According to r²SCAN with HSE06's shift, melt-quenched amorphous (HfO2)0.611(Sc2O3)0.306(Y2O3)0.083 (remark: a learned potential made the glass) has a calculated Tauc gap of 5.42 eV and a refractive index at 633 nm of 2.083. At the r²SCAN with HSE06's shift level, amorphous Hf74Al26 oxide (remark: a learned potential made the glass) shows a calculated Tauc gap of 5.498 eV and a refractive index at 633 nm of 2.014. At the r²SCAN with HSE06's shift level, melt-quenched amorphous Ge30Se70 (at.%) (remark: a learned potential made the glass; this method failed a lab check: Tauc gap, between like materials) shows a calculated Tauc gap of 1.705 eV. According to r²SCAN with HSE06's shift, melt-quenched amorphous Si0.71Al0.23B0.06O1.129N0.484 (remark: a learned potential made the glass) has a calculated Tauc gap of 5.61 eV and a refractive index at 633 nm of 1.678.